Calculated properties

At the r²SCAN level, AlHf₄P(001) (P4/mcc, #124) shows a work function of 4.28 eV.
According to r²SCAN, GaPdSc(100) (Pnma, #62) (top layer Sc, then Ga) has a work function of 2.92 eV.